First-principles data

compound & space group & theory & result \\
\hline
Ag1 Al7 & No. 2 & r2SCAN meta-GGA & volume of the unit cell 129.5 Å³; number of formula units Z 1 \\
Ag11 Be1 Mg4 & No. 63 & r2SCAN meta-GGA & cell volume (Z = 8) 2179 Å³ \\